r²SCAN+U predicts that orthorhombic La2CoO4 has a quadrupole coupling size (Co) of 107 MHz and a highest NQR line (Co) of 22.8 MHz.